DFT results

At the r²SCAN level, VNi5Rh2 (space group No. 55) shows a ΔHf of -0.14 eV per atom. According to TPSS, Zr3PtPdNiAl3 (space group No. 174) has a DOS near EF (about ±0.4 eV) of 0.507 states/eV per atom. At the OFR2 level, GeBi2Se4 (space group No. 166) (biaxially strained by -0.8% in the (0001) plane) shows a DOS near EF (about ±0.2 eV) of 0.447 states/eV per atom. According to r²SCAN+SOC, LaAuSn (space group No. 186) (remark: The undoped crystal's own electrons and holes change the coefficient by 10 μV/K or more up to 10²⁰ per cm³ at 300 K, up to 10²⁰ at 600 K and up to 10²⁰ at 900 K, and the second set's often at heavier doping and lower temperature too. Those values, of which some even have their sign reversed, hang on the overlap, and on giving electrons and holes the same relaxation time. r2SCAN can close a real gap) has a Seebeck coefficient along a at zero doping and T = 300 K of -12 μV/K, a Seebeck coefficient along a at zero doping and T = 600 K of -5 μV/K, a Seebeck coefficient along a at zero doping and T = 900 K of 16 μV/K, a Seebeck coefficient along c at zero doping and T = 300 K of -80 μV/K, a Seebeck coefficient along c at zero doping and T = 600 K of -51 μV/K and a Seebeck coefficient along c at zero doping and T = 900 K of -28 μV/K. At the r²SCAN with HSE06 band edges level, Sb on Sn's site in inverse spinel Zn2SnO4 (space group Imma) shows a (0/+) charge transition level above the VBM of 2.79 eV and a donor ionization energy (0/+) of 0.03 eV. According to vdW-DF3-opt2, Mg3Hf3NiPd5 (space group No. 35) (under 16 GPa) has a DOS near EF (about ±0.4 eV) of 0.642 states/eV per atom. According to HSE, AgTiF6 (space group No. 2) has a computed minimum direct band gap of 2.98 eV. According to r²SCAN, Ba3CuSb2O9 (space group No. 36) has a ratio of bulk modulus to shear modulus of 1.93, a P-wave velocity VP of 5.47 km s⁻¹, a transverse elastic wave velocity vt of 3.03 km s⁻¹, a vm of 3.37 km s⁻¹, a TD of 416 K and a glass limit of κ_lat of 1.1 W/(m K). At the HSE level, NaTl2YCl6 (space group R-3) shows a computed minimum direct band gap of 5.16 eV, a computed energy gap including spin-orbit interaction of 4.93 eV and a computed smallest direct gap including spin–orbit coupling (SOC) of 4.93 eV. At the SevenNet-l3i5 (machine-learned potential) level, Cd2PbS2Te (space group No. 119) (remark: without LO-TO splitting) shows a highest phonon wavenumber at q = 0 (without LO–TO splitting) of 234 1/cm. According to HISS, Mn2Fe5Co (space group No. 156) has a computed VBM–CBM gap of 0.00 eV. At the r²SCAN level, Zn3SeS2 (space group No. 9) (remark: signs depend on the cell's orientation) shows a second-harmonic generation coefficient d33 of -15.3 pm/V, a second-harmonic generation coefficient d12 of -10.7 pm/V, a second-harmonic generation coefficient d11 of 10.7 pm/V, a second-harmonic generation coefficient d32 of 7.66 pm/V, a second-harmonic generation coefficient d31 of 7.60 pm/V and a second-harmonic generation coefficient d13 of -0.02 pm/V.